{"formula": "MgAgAs-type SnAuSc", "case": "Au–Sn antisite pair, charge: 0", "xc": "r²SCAN", "ΔE for site exchange of a nearby atom pair [eV]": 2.98}
{"formula": "full-Heusler SnZrNi₂", "case": "Ni–Sn antisite pair, charge: 0", "xc": "r²SCAN", "ΔE for site exchange of a nearby atom pair [eV]": 2.69}
{"formula": "KLiWO₄·H₂O", "sg": "Pbca", "case": "K–Li antisite pair, charge: 0", "xc": "r²SCAN", "remark": "ends as another defect, in which an exchanged atom lies far from the site that it was given", "ΔE for site exchange of a nearby atom pair [eV]": 1.78}
{"formula": "Co2TiSi", "sg": "Fm-3m", "case": "Si and Ti on each other's sites, charge: 0", "xc": "r²SCAN", "ΔE for site exchange of a nearby atom pair [eV]": 2.72}
{"formula": "IrSc₃C₄", "sg": "Immm", "case": "Ir–Sc antisite pair, charge: 0", "xc": "r²SCAN", "ΔE for site exchange of a nearby atom pair [eV]": 3.52}